DFT-HSE06 run on Mg2SnPbS2Se2 [Cm, monoclinic], +1% axial strain in the [001] direction finished: computed smallest direct gap = 1.949 eV